We ran DFT-PBEsol on Ga7As6Sb (I-4m2) and found that its Debye temperature from elastic constants is 318.0 K.
When calcium metastannate (Cmcm) is calculated with DFT-r2SCAN, the main component Vzz of the EFG tensor at Ca is -1.03 ×10²¹ V/m², the EFG asymmetry (Ca) is 0.90, the Ca NQCC (absolute value) is 1.01 MHz, the highest zero-field quadrupole resonance frequency of the Ca nuclei is 0.199 MHz, the main component Vzz of the EFG tensor at Sn is 5.72 ×10²¹ V/m² and the EFG asymmetry (Sn) is 0.34.
When Ta2Co2In (P4/mbm) is calculated with DFT-r2SCAN, the dNN(Co–Co) is 2.57 Å, the first-neighbor distance r(Ta–Co) is 2.58 Å and the first-neighbor distance r(Co–In) is 2.77 Å.
We ran DFT-r2SCAN on Li4Y3SbSe8 (R-3m) and found that its electron DOS effective mass is 1.1 m₀, its 300 K effective density of conduction-band states NC is 3e+19 per cm³, its energy separation to the next conduction band is 0.00 eV, its hole effective mass mh* is 0.60 m₀, its valence-band density-of-states effective mass is 1.9 m₀ and its valence-band effective DOS at 300 K is 6.3e+19 per cm³.
When a (110)-oriented Sr2ZnTeO6 surface (C2/m) (outermost layer half a layer of Zn, subsurface O, from the bulk band edges) is calculated with DFT-r2SCAN, the valence band maximum below the vacuum level is 5.45 eV.
When the 237Np Mössbauer spectrum of Rb2NpCl6 (Fm-3m) is calculated with DFT-r2SCAN, the Np isomer shift relative to NpAl2 is -6 mm/s and the quadrupole coupling eQV_zz at the Np site is 0.00 mm/s.
When AgSbS (Pnma) (at 300 K) is calculated with r²SCAN+rVV10, the third-order anharmonic force in classically sampled thermal configurations as a percent of the harmonic force is 24, the percent of heat-carrying phonon scattering due to four-phonon processes is 41 and the percent of lattice heat conduction due to interband phonon tunneling is 23.
We ran r²SCAN+rVV10 on C21H13NOS2 (P-1) and found that its N 2p electron count per atom (filled states) is 3.6, its centre of gravity of the occupied N 2p states with respect to the top of the valence band is -3.80 eV, its S 3p electron count per atom (filled states) is 3.9 and its centre of gravity of the occupied S 3p states with respect to the top of the valence band is -3.24 eV.
We ran DFT-r2SCAN on Ti2Pd2Sn (Cmcm) and found that its mean Bader charge on titanium atoms is 1.20 e, its mean Bader charge on palladium atoms is -1.06 e and its mean Bader charge on tin atoms is -0.27 e.
We ran DFT-r2SCAN on TaFe2Zn (Fm-3m) and found that its real relative permittivity (n² − k²) at 633 nm is 2.1 and its dielectric loss factor ε″ at 633 nm wavelength is 17.
When SrZn2GaGe (Imm2) is calculated with DFT-r2SCAN, the Sr 4d PDOS at EF (states/eV/Sr atom) is 0.24, the Zn 3d PDOS at EF (states/eV/Zn atom) is 0.008, the Ga 4s PDOS at EF (states/eV/Ga atom) is 0.040, the Ga 4p PDOS at EF (states/eV/Ga atom) is 0.20, the Ge 4s PDOS at EF (states/eV/Ge atom) is 0.014 and the Ge 4p PDOS at EF (states/eV/Ge atom) is 0.21.
We ran r²SCAN+U on AlVF6 (R-3) and found that its Al 3p electron count per atom (filled states) is 0.5, its centre of gravity of the occupied Al 3p states with respect to the top of the valence band is -6.26 eV, its V 3d electron count per atom (filled states) is 2.9, its centre of gravity of the occupied V 3d states with respect to the top of the valence band is -2.25 eV, its F 2p electron count per atom (filled states) is 5.6 and its centre of gravity of the occupied F 2p states with respect to the top of the valence band is -4.78 eV.